compound; symmetry; method; remark; result
titanium palladium phosphide (TiPdP); Pnma; r2SCAN + SOC; -; "magnetocrystalline anisotropy K 0.11 MJ/m³; magneto-crystalline anisotropy energy E_MCA 0.030 meV per magnetic atom; magnetic anisotropy field HK 1.3 T; hardness parameter κ 1.72; theoretical maximum energy product 10 kJ/m³; magnetization due to electron spin 0.22 T"
yttrium iridium platinum germanide (YIrPtGe2); P4/nmm; DFT (r2SCAN); elastically unstable; density ρ 11.4 g/cm^3